According to r2SCAN, InNi2Sc in Fm-3m has an energy below which phonons contribute half of the electrical resistivity at 77 K of 12 meV. At the r2SCAN+rVV10 level, VC10N2H8F3 in I222 shows a Pugh ratio (K/G) of 2.18, a longitudinal wave velocity of 5.83 km s⁻¹, a transverse elastic wave velocity vt of 3.11 km s⁻¹, a mean acoustic wave velocity of 3.48 km s⁻¹, a θD of 486 K and a κph,min of 1.5 W/m·K. At the r2SCAN shifted to the HSE06 gap level, Rb2MoO4 in C2/m shows an E_onset (direct absorption, α = 1/μm) of 6.10 eV, a computed absorption threshold measured from the band-gap energy of 0.14 eV, an E_onset (direct absorption, α = 10/μm) of 6.18 eV, a direct contribution to the absorption coefficient at 589 nm of 0.00 per μm and an ideal solar cell efficiency η (thickness L = 0.5 μm, direct absorption) of 0.0 %. At the r2SCAN+U level, Fe4ZnMg3P16O48 in P2 shows an enthalpy of formation of -2.45 eV/atom. At the r2SCAN+U shifted to the HSE06 gap level, Co3SnP4O16 in Pm shows a computed absorption threshold measured from the band-gap energy of 0.11 eV, an E_onset (direct absorption, α = 10/μm) of 2.29 eV, a direct contribution to the absorption coefficient at 589 nm of 0.35 per μm and an ideal solar cell efficiency η (thickness L = 0.5 μm, direct absorption) of 20.7 %. At the phonons at Γ and the response to a field (r2SCAN+rVV10) level, In3TlS3 in Pnnm (temperature: 600, bands: hse06, carriers: holes, doping: 19) shows a DC dielectric constant specified in the AMSET settings of 19.6 and an effective polar optical phonon energy of 23 meV. According to r2SCAN+rVV10, SrCaZnSb2 in Cmc21 has a mean on-site force constant Φii of Sr of 54 N/m, a mean on-site force constant Φii of Ca of 80 N/m, a mean on-site force constant Φii of Zn of 64 N/m and a mean on-site force constant Φii of Sb of 95 N/m. At the HSE06 level, NbRbI5Cl in P1 (remark: doubtful: it includes the strain energy of another functional's geometry) shows an enthalpy of formation of -0.96 eV/atom. According to r2SCAN with HSE06 band edges, antisite Mg on the Ge sublattice in clinopyroxene magnesium metagermanate in C2/c has a PL FWHM (300 K, hole capture, initial charge -2) of 0.62 eV. According to r2SCAN+rVV10, C30H22N4O8 in P-1 has an effective mass of electrons (6° from the normal to the a–c plane) of 12 mₑ and a me* at 6° from c of 13 mₑ. According to r2SCAN+rVV10, AlNb2ZrC2 in P6_3/mmc (partner: Zn(0001)) has a work of adhesion to Zn(0001) (r2SCAN+rVV10) of 3.74 J/m². According to r2SCAN with HSE06 band edges, a Ti-site vacancy in TiMgN2 in R-3m (remark: By its imaginary polar vibration the perfect crystal would distort at 0 K, and these numbers are for the undistorted form) has a (+2/−4) transition level above the valence band of 0.43 eV and a (+2/−4) transition level below the conduction band of 0.86 eV. At the r2SCAN level, Ni3Ca (01-12) in R-3m shows a vacuum work function of 3.49 eV. At the r2SCAN level, ZnCuPtRh in F-43m shows an unscreened intraband plasma energy of 6.07 eV, a lowest plasmon energy of 17.83 eV, a plasmonic quality factor −ε1/ε2 at 633 nm of 0.19, an opaque-surface solar absorptance α_sol of 37 %, a daylight transmittance of a 10 nm film of 24 % and an avg. Im ε_inter for λ from 800 to 2500 nm of 25. According to r2SCAN, MnCrB3 in Cmcm has a magnetization M of 0.00 Bohr magnetons per atom. According to r2SCAN, Zn4ZrSc5 in P4/mmm has a superconducting gap Δ of 0.17 meV, a relative spread of SC gap values of 100 %, a London magnetic penetration depth of 71 nm, a coherence length of 260 nm, a γ (with electron-phonon mass enhancement) of 29 mJ/(K² mol of formula units) and a N_↑(EF) + N_↓(EF) of 0.81 per eV per atom. According to PET-OMat-S (machine-learned potential), ordered CoS0.5Se0.5 in I-42d has a volume per atom of 16.8 Å³/atom. According to r2SCAN, Y7GdO12 in I2_12_12_1 has a bulk modulus of 148 GPa. At the a dielectric-dependent hybrid+SOC level, the interface of NaTa0.25Nb0.75O3 with KNbO3 on a (001) KNbO3 substrate shows a barrier height for holes going from NaTa0.25Nb0.75O3 to KNbO3 of 0.011 eV, a computed band gap of NaTa0.25Nb0.75O3 of 3.209 eV and a computed band gap of KNbO3 of 2.889 eV. According to r2SCAN+SOC, GaSiTe in R-3m has a spin-orbit-induced spin splitting in the valence band of 0.00 meV, a k-linear spin-splitting coefficient of the valence band of 0.00 eV Å, a conduction-electron spin splitting of 0.00 meV and a spin-splitting coefficient αCB of 0.00 eV Å. According to r2SCAN with HSE06 band edges, a H interstitial defect in perovskite strontium hafnium sulfide has a (+1/−1) transition level above the valence band of 2.15 eV and a (+1/−1) transition level below the conduction band of 0.17 eV. According to r2SCAN+rVV10, the YPt3(100) (Pm-3m)/NaBr(100) (Fm-3m) interface has a shortest interatomic distance across the interface of 2.93 Å and an interfacial dipole shift of 0.731 eV. According to r2SCAN+D3(BJ), carbon diselenide in P4_2/mnm (+1.5% shear strain between [110] and [001]) (remark: doubtful) has a mh* (harmonic average over directions) of 1.186 mₑ. According to r2SCAN, LiBa2Pb6 in Fm-3m has a CIELAB lightness L* of 85, a CIE a* of -1, a CIELAB b* of 0.00 and a CIELAB chroma C* of 1.